DFT results

Formula  System  Functional  Remark  Highest stable charge state q_max [e]  Most negative stable charge state [e]
bixbyite In2O3  Ti_In–O_i  HSE06  shallow levels aren't counted  2  -1